Simulation summary

Task: estimate the DFT-r2SCAN result for Nb2Co2SiGe (space group #11) (SL with (m, n) = (2, 2)).
Answer: avg. distance from Ge to its 9 NNs 2.529 Å and avg. distance from Si to its 9 NNs 2.487 Å